First-principles data

PBEsol+DMFT run on TiAg4Al (Cmmm) finished: electronic heat capacity coefficient γ = 8.070 mJ/(mol K²)
PBEsol+DMFT run on TaRhPt (P6_3/mmc), lattice parameters set to TaRhCo values finished: electronic heat capacity coefficient γ = 3.513 mJ/(mol K²)